| compound | space group | theory | result |
|---|---|---|---|
| Al3RuHf | Pm-3m, #221 | r2SCAN | interband ε2 (3 eV) 13; interband ε2 (5 eV) 11 |
| Sn6Au5Ag | C2/m, #12 | r2SCAN | interband ε2 (0.5 eV) 133; interband ε2 (0.75 eV) 70; interband ε2 (1 eV) 42; interband ε2 (1.25 eV) 30; interband ε2 (1.5 eV) 21; interband ε2 (2 eV) 13 |
| Zr2TeSe2 | C2/c, #15 | r2SCAN | interband ε2 (3 eV) 11; interband ε2 (5 eV) 7.3 |
| La6CO3N2 | C2/m | r2SCAN | interband ε2 (0.5 eV) 2.8; interband ε2 (0.75 eV) 0.88; interband ε2 (1 eV) 0.69; interband ε2 (1.25 eV) 1.4; interband ε2 (1.5 eV) 2.5; interband ε2 (2 eV) 2.2 |
| GaAuBa2P | P21/m, #11 | r2SCAN+rVV10 | interband ε2 (0.5 eV) 19; interband ε2 (0.75 eV) 21; interband ε2 (1 eV) 12; interband ε2 (1.25 eV) 7.7; interband ε2 (1.5 eV) 7.1; interband ε2 (2 eV) 6.1 |
| PtNi4Y | Cmmm, #65 | r2SCAN | interband ε2 (0.5 eV) 65; interband ε2 (0.75 eV) 54; interband ε2 (1 eV) 46; interband ε2 (1.25 eV) 37; interband ε2 (1.5 eV) 30; interband ε2 (2 eV) 22 |
| IrNiVNb | Pmmm, #47 | r2SCAN | interband ε2 (0.5 eV) 92; interband ε2 (0.75 eV) 52; interband ε2 (1 eV) 42; interband ε2 (1.25 eV) 42; interband ε2 (1.5 eV) 37; interband ε2 (2 eV) 32 |
| SrCaY2In4 | R-3m | r2SCAN | interband ε2 (3 eV) 8.7; interband ε2 (5 eV) 6.7 |
| Ca2Rh3Ir2B4 | Fmmm | r2SCAN | interband ε2 (0.5 eV) 21; interband ε2 (0.75 eV) 18; interband ε2 (1 eV) 17; interband ε2 (1.25 eV) 21; interband ε2 (1.5 eV) 19; interband ε2 (2 eV) 18 |
| Au4InSn5 | Immm | r2SCAN | interband ε2 (3 eV) 9.7; interband ε2 (5 eV) 3.9 |
| BiAgCa | P-62m, #189 | r2SCAN+rVV10 | interband ε2 (0.5 eV) 3.3; interband ε2 (0.75 eV) 4.2; interband ε2 (1 eV) 4.9; interband ε2 (1.25 eV) 12; interband ε2 (1.5 eV) 9.5; interband ε2 (2 eV) 19 |
| Ga3CuIr | C2/m, #12 | r2SCAN | interband ε2 (3 eV) 15; interband ε2 (5 eV) 10 |
| ZnZrSi | P-6m2, #187 | r2SCAN | interband ε2 (0.5 eV) 63; interband ε2 (0.75 eV) 42; interband ε2 (1 eV) 31; interband ε2 (1.25 eV) 26; interband ε2 (1.5 eV) 23; interband ε2 (2 eV) 20 |
| BiAuPtBaSb | P21/m, #11 | r2SCAN+rVV10 | interband ε2 (3 eV) 12; interband ε2 (5 eV) 8.3 |
| Ga2Al2Sn | P4/mbm | r2SCAN | interband ε2 (3 eV) 5.6; interband ε2 (5 eV) 1.1 |
| LaSc2Mg | P4mm | r2SCAN | interband ε2 (3 eV) 7.3; interband ε2 (5 eV) 4.8 |